According to r2SCAN, C3GaNSi3 (space group #6) has an excess energy of the non-polar reference phase over the polar crystal of 876 meV atom⁻¹.